Calculated properties

Within DFT-PBEsol, Cd2CaSbBr3 [P4/mmm, #123] is found to have a unit cell volume of 205.5 Å³ and a number of formula units Z of 1.
BaNi2GePb [I4mm, #107] was studied in DFT-PBE, where its cell volume (Z = 2) equals 230.3 Å³.
Within DFT (LDA), Ga2CoLi [Fm-3m, #225] is found to have a cell volume V of 186.9 Å³ and a number of atoms in the cell of 16.
In4AsSb3 [Pc] was studied in MACE-MPA-0 (machine-learned potential), where its cell volume equals 551.8 Å³ and its number of formula units Z equals 2.
Within DFT (r2SCAN), Mg2Tm3Li5N6 [C2/m, #12] is found to have a conventional cell volume of 349.8 Å³ and a number of atoms in the cell of 32.
Within DFT (r2SCAN), InPtTiLi [F-43m, #216] is found to have a unit cell volume of 256.3 Å³ and a number of formula units Z of 4.
Within PET-OMat-S (machine-learned potential), NiPdZn10 [C2/m] is found to have a cell volume V (Z = 2) of 339.6 Å³.
NiCu2SiO4 [P2/m, #10] was studied in AM05+U, where its cell volume V equals 78.21 Å³, its number of atoms in the cell equals 8 and its volume per atom equals 9.777 Å³.
Nb3ZrCN3 [P3m1, #156] was studied in DFT-PBEsol, where its cell volume (8 atoms) equals 86.95 Å³ and its volume per atom equals 10.87 Å³.
VTa2SiC4 [P3m1, #156] was studied in DFT (r2SCAN), where its volume of the conventional unit cell equals 100.3 Å³, its number of atoms in the cell equals 8 and its volume per atom equals 12.54 Å³.
ZnRh4Sr2Sb3 [P-4m2, #115] was studied in DFT (r2SCAN), where its cell volume (10 atoms) equals 211.6 Å³ and its volume per atom equals 21.16 Å³.
Within DFT-PBE, beta-cobalt is found to have a unit-cell volume (4 atoms) of 43.40 Å³.
Within DFT-PBEsol, Zn2SeS [P-4m2, #115] is found to have a volume of the conventional unit cell of 82.84 Å³, a number of formula units Z of 1 and a volume per atom of 20.71 Å³.
Within DFT-PBE, AlZr [P-6m2] is found to have a cell volume V (Z = 1) of 40.20 Å³ and a volume per atom of 20.10 Å³.
Fe6ScGe6 [P6/mmm, #191] was studied in DFT-PBE, where its unit cell volume (Z = 1) equals 179.9 Å³.
ZnMg3Se4 [I-42m, #121] was studied in HSEsol, where its cell volume equals 399.4 Å³ and its number of atoms in the cell equals 16.
Within DFT (LDA), Au2LaBaAs2 [P-3m1, #164] is found to have a unit cell volume (6 atoms) of 145.9 Å³.
Ruddlesden–Popper Nb2SrLi2O7 [Cmcm, #63] was studied in PET-MAD-S 1.6 (machine-learned potential), where its cell volume (Z = 4) equals 561.1 Å³.
Within r2SCAN+rVV10, Co8Ca3Na2Ge8 [I4/mmm, #139] is found to have a unit cell volume of 681.7 Å³ and a number of atoms in the cell of 42.
Within DFT-PBE, CsCl-type FeTi is found to have a conventional cell volume of 25.78 Å³, a number of formula units Z of 1 and a volume per atom of 12.89 Å³.
Pb2TeSe [P4/mmm, #123] was studied in PW91, where its unit cell volume (4 atoms) equals 130.4 Å³.
NbTaO5 [Pmc21, #26] was studied in DFT-PBEsol, where its volume of the unit cell (14 atoms) equals 242.1 Å³ and its volume per atom equals 17.30 Å³.
Within r2SCAN+rVV10, C14H14Cl2FeN3O3 [P-1] is found to have a volume of the unit cell (74 atoms) of 757.8 Å³.
NiCa6N5 [P63/mcm, #193] was studied in DFT (r2SCAN), where its cell volume V equals 402.2 Å³ and its number of atoms in the cell equals 24.
Fe3AlTe2 [P63/mmc] was studied in DFT-PBEsol, where its unit cell volume (Z = 2) equals 223.6 Å³ and its volume per atom equals 18.63 Å³.
WGa4O6Se2 [Pm, #6] was studied in r2SCAN+rVV10, where its unit cell volume (Z = 2) equals 336.7 Å³ and its volume per atom equals 12.95 Å³.
Within DFT-PBEsol, CaNb2O6 [C2/m] is found to have a cell volume (Z = 2) of 245.3 Å³ and a volume per atom of 13.63 Å³.
theta-tantalum nitride [P-6m2, #187] was studied in CHGNet 0.3.0 (machine-learned potential), where its unit-cell volume (2 atoms) equals 21.83 Å³.
Within MACE-MPA-0 (machine-learned potential), NiPS [P21/c, #14] is found to have a volume of the unit cell of 176.9 Å³, a number of atoms in the cell of 12 and a volume per atom of 14.74 Å³.
Within DFT-PBEsol, In6AsSb5 [Amm2, #38] is found to have a unit cell volume of 632.6 Å³ and a number of formula units Z of 2.
Within hybrid DFT (HSE06), Pd2ZrP2 [P-3m1, #164] is found to have a cell volume (5 atoms) of 81.75 Å³ and a volume per atom of 16.35 Å³.
C10H15Cl2N3Zn [P-1, #2] was studied in r2SCAN+rVV10, where its volume of the conventional unit cell (62 atoms) equals 614.4 Å³ and its volume per atom equals 9.910 Å³.